Calculated properties

Formula & Space group & Functional & Result \\
\hline
FeNi6B3 & P63mc & PBEsol & unit cell volume 178.4 Å³; number of formula units Z 2; volume per atom 8.920 Å³ \\
TiBi4 & Ibam & r2SCAN+D3(BJ) & unit cell volume 565.6 Å³; number of formula units Z 4; volume per atom 28.28 Å³ \\
pyrite-type ZnSe2 & - & r2SCAN & unit cell volume (Z = 4) 250.9 Å³; volume per atom 20.91 Å³ \\
Tl5Si2 & R-3m & r2SCAN & unit cell volume (hexagonal axes) 584.2 Å³; number of atoms in the cell 21; volume per atom 27.82 Å³ \\